Simulation summary

Calculations on Mn4FeGe3 (P-31m) with DFT (r2SCAN) yield a magnetic moment per formula unit of 15.00 μB.